Simulation summary

orthorhombic NiC$_2$N$_4$H$_2$ (Pnnm) | r2SCAN meta-GGA | dE_g/dP -22.6 meV/GPa | calculated hydrostatic deformation potential of the gap (dE_g/dlnV) 0.81 eV | calculated direct-gap volume deformation potential a$_V$ 1.02 eV | d ln M/d ln V 0.03 | hydrostatic bulk modulus 35.9 GPa
rhombohedral Bi$_2$Ge$_3$Te$_6$ (R$\bar{3}$m) | r2SCAN+rVV10 | dE_g/dP -159 meV/GPa | calculated hydrostatic deformation potential of the gap (dE_g/dlnV) 5.71 eV | calculated direct-gap volume deformation potential a$_V$ 5.71 eV | hydrostatic bulk modulus 36.0 GPa
Sc4Zr3O12 (P-1) | r2SCAN meta-GGA | dE_g/dP 10.1 meV/GPa | calculated hydrostatic deformation potential of the gap (dE_g/dlnV) -1.95 eV | calculated direct-gap volume deformation potential a$_V$ -2.73 eV | hydrostatic bulk modulus 193 GPa
monoclinic KTiPSe$_5$ (C2/m) | r2SCAN+rVV10 | dE_g/dP -65.8 meV/GPa | calculated hydrostatic deformation potential of the gap (dE_g/dlnV) 1.22 eV | calculated direct-gap volume deformation potential a$_V$ 2.02 eV | hydrostatic bulk modulus 18.5 GPa
cubic LiMgHgBi (F$\bar{4}$3m) | r2SCAN meta-GGA | dE_g/dP -32.2 meV/GPa | calculated hydrostatic deformation potential of the gap (dE_g/dlnV) 1.29 eV | calculated direct-gap volume deformation potential a$_V$ 1.29 eV | hydrostatic bulk modulus 40.1 GPa
monoclinic Sr$_2$VN$_3$ (C2/c) | r2SCAN meta-GGA | dE_g/dP 45.1 meV/GPa | calculated hydrostatic deformation potential of the gap (dE_g/dlnV) -3.81 eV | hydrostatic bulk modulus 84.4 GPa
cubic Ba$_2$AuBi (Fm$\bar{3}$m) | r2SCAN+rVV10 | dE_g/dP -23.1 meV/GPa | calculated hydrostatic deformation potential of the gap (dE_g/dlnV) 0.81 eV | calculated direct-gap volume deformation potential a$_V$ 0.67 eV | hydrostatic bulk modulus 35.0 GPa
triclinic BaSbSe$_2$F (P$\bar{1}$) | r2SCAN+rVV10 | dE_g/dP -125 meV/GPa | calculated hydrostatic deformation potential of the gap (dE_g/dlnV) 3.20 eV | calculated direct-gap volume deformation potential a$_V$ 2.17 eV | hydrostatic bulk modulus 25.6 GPa